First-principles data

HfZrO4 [Pc], Y on Hf's site next to Y on Hf's site, an ordered alloy | DFT (r2SCAN) | binding energy for (Y_{Hf}–Y_{Hf})^0 from Y_{Hf}^0 + Y_{Hf}^0 (isolated defects minus complex) -0.03 eV | binding energy for (Y_{Hf}–Y_{Hf})^2- from Y_{Hf}^- + Y_{Hf}^- (isolated defects minus complex) -0.18 eV